Calculations on CeOsSi (P4/nmm) with DFT-r2SCAN yield a F_vib(50 K) of 34 meV/atom, a F_vib(100 K) of 30 meV/atom, a F_vib(200 K) of 11 meV/atom, a F_vib(298 K) of -19 meV/atom, a F_vib(600 K) of -151 meV/atom and a F_vib(1000 K) of -386 meV/atom.
Calculations on NaTiO₅As (P2₁/c, no. 14) with DFT-r2SCAN yield a F_vib(50 K) of 72 meV/atom, a F_vib(100 K) of 71 meV/atom, a F_vib(200 K) of 62 meV/atom, a F_vib(298 K) of 46 meV/atom, a F_vib(600 K) of -38 meV/atom and a F_vib(1000 K) of -204 meV/atom.
With DFT-r2SCAN, we obtain for Sr2CuO3 (Immm) a F_vib(50 K) of 49 meV/atom, a F_vib(100 K) of 47 meV/atom, a F_vib(200 K) of 35 meV/atom, a F_vib(298 K) of 15 meV/atom, a F_vib(600 K) of -88 meV/atom and a F_vib(1000 K) of -283 meV/atom.
Calculations on CaBiRuO6 (P-31c) with DFT-r2SCAN yield a F_vib(50 K) of 64 meV/atom, a F_vib(100 K) of 62 meV/atom, a F_vib(200 K) of 52 meV/atom, a F_vib(298 K) of 35 meV/atom, a F_vib(600 K) of -54 meV/atom and a F_vib(1000 K) of -228 meV/atom.
Calculations on Ge₂SiAs₃ (C2/m, no. 12) with r²SCAN+rVV10 yield a F_vib(50 K) of 37 meV/atom, a F_vib(100 K) of 34 meV/atom, a F_vib(200 K) of 17 meV/atom, a F_vib(298 K) of -11 meV/atom, a F_vib(600 K) of -136 meV/atom and a F_vib(1000 K) of -361 meV/atom.
With DFT-r2SCAN, we obtain for RuSb (Pnma) a F_vib(50 K) of 28 meV/atom, a F_vib(100 K) of 23 meV/atom, a F_vib(200 K) of 3 meV/atom, a F_vib(298 K) of -28 meV/atom, a F_vib(600 K) of -169 meV/atom and a F_vib(1000 K) of -414 meV/atom.
Calculations on PdSiSe₃ (C2/m, no. 12) with r²SCAN+rVV10 yield a F_vib(50 K) of 36 meV/atom, a F_vib(100 K) of 31 meV/atom, a F_vib(200 K) of 12 meV/atom, a F_vib(298 K) of -17 meV/atom, a F_vib(600 K) of -149 meV/atom and a F_vib(1000 K) of -383 meV/atom.
With DFT-r2SCAN, we obtain for LaZnInS3 (Pnma) a F_vib(50 K) of 27 meV/atom, a F_vib(100 K) of 21 meV/atom, a F_vib(200 K) of -2 meV/atom, a F_vib(298 K) of -36 meV/atom, a F_vib(600 K) of -185 meV/atom and a F_vib(1000 K) of -442 meV/atom.